{"formula": "Ba2CaIn3Pt4", "sg": "No. 115", "xc": "r2SCAN", "states at Fermi level with spin-orbit coupling [per eV per atom]": 0.56}
{"formula": "chalcopyrite BCuSe2", "sg": "No. 122", "xc": "r2SCAN+rVV10", "formation energy [eV/atom]": -0.19}
{"formula": "Cl8Cu2Fr3", "sg": "No. 12", "xc": "r2SCAN+rVV10", "nearest neighbours (Cu–Cl) [Å]": 2.19, "nearest neighbours (Fr–Cl) [Å]": 3.53}
{"formula": "SSnSr3", "sg": "No. 221", "xc": "PBEsol", "longitudinal speed of sound in a polycrystal [km/s]": 4.132, "transverse speed of sound in a polycrystal [km/s]": 2.478, "elastic Debye temperature [K]": 249.7}
{"formula": "orthorhombic lanthanum indium oxide", "case": "(110) slab, terminated by O (out of LaO), with half a plane of O, La (out of LaO) and O beneath, from the bulk band edges", "xc": "r2SCAN", "surface ionization energy [eV]": 6.21}
{"formula": "Pd3Zn", "sg": "Fm-3m", "xc": "MS2", "calculated band gap [eV]": 0.00}
{"formula": "AgPSr", "sg": "No. 194", "case": "Cd substitutional on Ag (Cd_Ag)", "xc": "r2SCAN with HSE06 band edges", "transition level above valence band (+1/0) [eV]": 0.76, "transition level below conduction band (+1/0) [eV]": 0.13}
{"formula": "Al2BCa2MnO16Si4", "sg": "No. 2", "xc": "r2SCAN+U shifted to the HSE06 gap", "refractive index at 589 nm (nearly perpendicular to the ab plane)": 1.66, "refractive index at 589 nm (at 20° from a)": 1.71, "refractive index at 589 nm (at 28° from b)": 1.75}
{"formula": "LaNi2Zn3", "sg": "No. 191", "xc": "r2SCAN", "shear modulus [GPa]": 40.6, "Young's modulus [GPa]": 108, "Poisson ratio": 0.33, "density [g/cm³]": 7.76, "hydrostatic bulk modulus [GPa]": 105, "universal anisotropy index": 0.24}
{"formula": "UZr2F11", "sg": "Ibam", "xc": "r2SCAN+U", "energy above hull [meV/atom]": 13, "density [g/cm³]": 4.76}
{"formula": "Al8IrPd2", "sg": "No. 12", "xc": "r2SCAN", "remark": "metallic, and in good metals electrons carry most of the heat", "bulk over shear modulus": 2.36, "longitudinal sound speed [km/s]": 5.84, "transverse sound speed [km/s]": 3.04, "mean sound speed [km/s]": 3.40, "Debye temperature [K]": 403, "minimum lattice thermal conductivity [W/(m K)]": 1.1}
{"formula": "rhombohedral YOF", "sg": "R-3m", "case": "Y vacancy", "xc": "HSE06", "transition level above valence band (+2/+1) [eV]": 0.86, "transition level below conduction band (+2/+1) [eV]": 5.79}
{"formula": "K2Mn3Fe2O10", "sg": "C2/m", "case": "temperature: 300", "xc": "Boltzmann equation in r2SCAN+U", "remark": "without scattering by spins", "mean lattice thermal conductivity at 300 K by the Boltzmann equation in r2SCAN+U [W/(m K)]": 7.26, "lattice thermal conductivity in r2SCAN+U at 300 K in the worst direction [W/(m K)]": 2.17, "ratio of the lattice thermal conductivity in r2SCAN+U at 300 K in the best direction to that in the worst": 4.9}
{"formula": "AgF8Na2Pb", "sg": "No. 65", "xc": "r2SCAN", "mean Bader basin volume (Na) [Å³]": 8.1, "mean Bader basin volume (Ag) [Å³]": 16.7, "mean Bader basin volume (Pb) [Å³]": 13.1, "mean Bader basin volume (F) [Å³]": 16.6}
{"formula": "Sr2MoO5", "sg": "C2", "case": "at 6 GPa", "xc": "DD-PBE0", "calculated band gap [eV]": 5.72}
{"formula": "O3RhSr", "sg": "No. 140", "xc": "r2SCAN", "magnetic moment [μB/atom]": 0.20}
{"formula": "Ag5GaY6", "sg": "No. 65", "xc": "r2SCAN", "states at the Fermi level per eV per atom of its element (Y 4d)": 0.73, "states at the Fermi level per eV per atom of its element (Ag 4d)": 0.051, "states at the Fermi level per eV per atom of its element (Ga 4s)": 0.018, "states at the Fermi level per eV per atom of its element (Ga 4p)": 0.55}
{"formula": "C9H10N4O2S", "sg": "No. 2", "xc": "r2SCAN+rVV10", "nearest neighbours (H–N) [Å]": 1.01, "nearest neighbours (C–H) [Å]": 1.08, "nearest neighbours (C–N) [Å]": 1.15, "nearest neighbours (C–O) [Å]": 1.23, "nearest neighbours (C–C) [Å]": 1.42, "nearest neighbours (C–S) [Å]": 1.75}
{"formula": "In0.6875Al0.25Ga0.0625As0.5625P0.4375/In0.5Ga0.5As0.8125P0.1875 on InP(001)", "xc": "HSE06+SOC", "electron barrier from the first layer into the second [eV]": -0.251, "hole barrier from the first layer into the second [eV]": -0.261, "calculated first layer's gap [eV]": 1.301, "calculated second layer's gap [eV]": 0.789}
{"formula": "HfIn7Mg4", "sg": "No. 164", "xc": "r2SCAN", "field gradient Vzz (Hf) [×10²¹ V/m²]": 16.8, "field gradient's asymmetry (Hf)": 0.00, "quadrupole coupling size (Hf) [MHz]": 1366, "highest NQR line (Hf) [MHz]": 293}
{"formula": "antifluorite disodium telluride", "xc": "SCAN", "calculated least direct gap [eV]": 2.65}
{"formula": "sarabauite (CaO10S6Sb10)", "xc": "r2SCAN", "elastic constant (C44) [GPa]": 18.3, "elastic constant (C55) [GPa]": 13.7, "elastic constant (C66) [GPa]": 12.2, "elastic constant (C15) [GPa]": 6.7, "elastic constant (C25) [GPa]": -1.3, "elastic constant (C35) [GPa]": -3.1}
{"formula": "Ge2La6S14Zn", "sg": "No. 143", "xc": "r2SCAN", "shear modulus [GPa]": 30.4, "Young's modulus [GPa]": 78.6, "Poisson ratio": 0.29, "density [g/cm³]": 4.55, "hydrostatic bulk modulus [GPa]": 63.3, "universal anisotropy index": 0.19}
{"formula": "CrCu5Pd6", "sg": "No. 65", "xc": "r2SCAN", "field gradient Vzz (Cr) [×10²¹ V/m²]": -1.75, "field gradient's asymmetry (Cr)": 0.15, "quadrupole coupling size (Cr) [MHz]": 6.35, "highest NQR line (Cr) [MHz]": 3.19}